Task: estimate the r²SCAN result for MgHgTe2 in P3m1.
Answer: calculated density 5.748 g/cm³, mean NN distance 2.815 Å, a 4.616 Å, unit-cell edge length c 7.516 Å and mean bond length between the Mg site and its 4 nearest neighbours 2.804 Å

Q: What does r2SCAN+rVV10 give for Au2Sn3S4 in R-3m?
A: The calculated density is 6.97 g/cm³, the formation energy ΔEcp relative to the most competing phases is 282 meV/atom, the E_coh per atom is 3.49 eV/atom and the density of states at the Fermi energy is 0.06 per eV per atom.

Q: What does r²SCAN give for BaMg2Ga2N4 in Cm?
A: The zz component of the Ba electric-field-gradient tensor in its principal axis system is 4.74 ×10²¹ V/m², the asymmetry parameter of the electric field gradient at Ba is 0.13, the absolute value of the nuclear quadrupole coupling constant of barium is 27.0 MHz and the highest-frequency Ba NQR line is 13.6 MHz.

Q: What does r2SCAN+U give for strontium cobalt vanadate in I4_1cd?
A: The rms vibrational amplitude of oxygen in the c direction at 298 K is 0.096 Å and the √⟨u_⊥c²⟩ of O at 298 K is 0.094 Å.

Task: estimate the r2SCAN+U result for KNiP3O9 in R3 (at T = 300 K).
Answer: frequency ω at which the normalized cumulative κL of 100 nm grains reaches 50% 77 cm⁻¹ and frequency ω at which the normalized cumulative κL of 100 nm grains reaches 90% 425 cm⁻¹

Task: estimate the r2SCAN with HSE06 band edges result for a Pt vacancy in ZnPt3O6 in Cmmm (2b position, fractional coordinates 0.5, 0, 0, equilibrated with the material's decomposition products) (remark: further charges may be stable).
Answer: energy of defect formation with the Fermi level at the gap centre 1.30 eV

Q: What does GGA-PBEsol give for Sr2PdCu in R3m (-3% biaxial strain in the (11-20) plane, other dimensions held)?
A: The min. optical phonon freq. at Γ (imag. as negative) is 77.33 cm⁻¹.

Q: What does GGA-PBEsol give for MgZn3STe3 in Amm2 (remark: without LO-TO splitting)?
A: The highest optical phonon frequency at Γ is 309 cm⁻¹.

Task: estimate the r2SCAN with HSE06 band edges result for Mg incorporated on the Cu sublattice in SrCuScS3 in Cmcm.
Answer: charge-state transition level (1+/0) referenced to the VBM 1.85 eV and charge-state transition level (1+/0) under the CBM 0.03 eV

Task: estimate the r2SCAN+rVV10 result for cesium dichloroiodide in R-3m.
Answer: mean Cs Bader volume 38.7 Å³, mean I Bader volume 46.7 Å³ and mean Cl Bader volume 34.1 Å³

Q: What does r2SCAN+rVV10 give for HgAu2Te2 in C2/m?
A: The volume per atom is 29 Å³ per atom.

Q: What does MGGAC give for MnZnS2 in P-4m2?
A: The mh* (harmonic average over directions) is 1.821 m0 and the largest on-site spin moment is 4.298 Bohr magnetons.